First-principles data

We ran DFT (PBEsol) on Cu1 O1 Ti3 (space group Cmcm, no. 63) and found that its total spin moment per formula unit is 0.00 μB.
When F7 Ta1 V1 (space group R3, no. 146) is calculated with r2SCAN+U (remark: the magnetic order is undecided), the net magnetic moment is 3.00 μB per formula unit.
When Bi1 Li11 O8 (space group P-1, no. 2) is calculated with r2SCAN meta-GGA, the net moment per formula unit is 0.00 μB.
We ran HSE06 hybrid DFT on α-NiMoO4 (space group C2/m) and found that its net moment is 2.00 μB/formula unit.
When L12-ordered Fe3Pt is calculated with OFR2, the total spin moment per formula unit is 8.63 μB.
When Ag1 K1 Pu1 S3 (space group P21/m, no. 11) is calculated with r2SCAN+rVV10, the net magnetic moment is 0.00 μB per formula unit.
We ran DFT (PBEsol) on Mn1 Sn1 (space group P213, no. 198) (remark: another spin order may be lower) and found that its magnetic moment per formula unit is 2.23 μB.
When Mn5Al3 (space group Im-3m) is calculated with r2SCAN meta-GGA (remark: another spin order may be lower), the total magnetic moment is 16.83 μB per formula unit.
We ran r2SCAN meta-GGA on Al4 La1 (space group I4/mmm, no. 139) and found that its total magnetic moment is 0.00 μB/formula unit.
We ran r2SCAN+rVV10 on Ga1 Nd1 Te2 (space group R-3m, no. 166) (remark: 4f moments left out) and found that its total spin moment per formula unit is 0.00 μB.
When Cu1 K2 O7 P2 (space group Pnma, no. 62) is calculated with r2SCAN meta-GGA, the total spin moment per formula unit is 0.00 μB.
When Cu9 Ir2 Ni3 Pt1 (space group Cm, no. 8) is calculated with HSE06 hybrid DFT (remark: another spin order may be lower), the magnetic moment is 3.73 μB per formula unit.
We ran r2SCAN meta-GGA on Al1 Cl2 Cr1 O2 (space group Pmm2, no. 25) (remark: other calculations of this phase find no net moment) and found that its magnetic moment is 3.0 μB per formula unit.
We ran r2SCAN meta-GGA on Cu1 Lu1 Te5 Zn3 (space group P3m1, no. 156) and found that its M_tot per f.u. is 0.00 μ_B.
When Fe1 Ni6 Zn1 (space group Fm-3m, no. 225) is calculated with r2SCAN meta-GGA, the total magnetic moment is 6.6 μB per formula unit.
When WO2 (tungsten dioxide) (space group P63/mmc, no. 194) is calculated with r2SCAN+D4, the total magnetic moment is 0.00 μB per formula unit.
We ran r2SCAN+U on Mn1 Na1 O4 Sb1 (space group P4/nmm, no. 129) and found that its total spin moment is 0.00 μB/formula unit.
When Mn5 Rh7 Sb2 (space group R-3m, no. 166) is calculated with r2SCAN+rVV10, the total magnetic moment is 24.00 μB/formula unit.
When LiBiNpS4 (space group Imma) is calculated with r2SCAN+rVV10, the magnetic moment is 0.00 μB per formula unit.
We ran r2SCAN+rVV10 on Mo2 O7 Sn1 (space group C2/c, no. 15) (remark: the magnetic order is undecided) and found that its net magnetic moment is 0.25 μB/formula unit.
We ran DFT (PBEsol) on Fe2 O3 S3 Y2 (space group P-4m2, no. 115) (remark: another spin order may be lower) and found that its total magnetic moment per formula unit is 4.01 μB.
When S3 Ta2 (space group P21/m, no. 11) is calculated with r2SCAN+rVV10, the total spin moment per formula unit is 0.00 μB.
When Pt2In2O7 (space group Fd-3m) is calculated with r2SCAN+U, the net moment per formula unit is 0.00 μB.
We ran r2SCAN meta-GGA on Pt2 Sb2 Sr1 (space group P4/nmm, no. 129) and found that its M_tot per f.u. is 0.00 μ_B.
When V3GaO6 (space group R3) is calculated with PW91 (remark: another spin order may be lower), the magnetic moment is 2.0 μB per formula unit.
We ran r2SCAN+U on Na1 O12 Pu4 (space group P-1, no. 2) and found that its total magnetic moment is 7.00 μB/formula unit.
We ran r2SCAN meta-GGA on B2 Fe5 Si1 (space group I4/mcm, no. 140) and found that its total spin moment is 11.24 μB/formula unit.
When LaMg2NbN4 (space group Pmn21) is calculated with r2SCAN meta-GGA, the net moment is 0.00 μB/formula unit.
We ran DFT-LDA on CdMnSSe (space group R3m) (remark: not the ground state) and found that its magnetic moment is 4.89 μB/formula unit.
When Li2ZnTi3O8 (space group P213) is calculated with DFT (PBEsol), the M_tot per f.u. is 0.00 μ_B.
When RaFe2As2 (space group I4/mmm) is calculated with r2SCAN meta-GGA, the net magnetic moment is 0.00 μB per formula unit.
When NaMgH3 (sodium magnesium hydride) (space group R-3c, no. 167) is calculated with r2SCAN meta-GGA, the net moment is 0.00 μB/formula unit.